Simulation summary

Crystal	Symmetry	Method	Result
Zr6MnGe2	P-62m	r2SCAN	principal component of the electric field gradient at the manganese site 2.29 ×10²¹ V/m²; asymmetry parameter η of the Mn EFG tensor 0.00; magnitude of e²qQ/h at the Mn site 18.3 MHz; highest nuclear quadrupole resonance frequency of manganese 5.49 MHz; principal component of the electric field gradient at the germanium site 3.98 ×10²¹ V/m²; asymmetry parameter η of the Ge EFG tensor 0.00
B2 HfCo	Pm-3m	r2SCAN+D3	magnetization M 0.48 μ_B/atom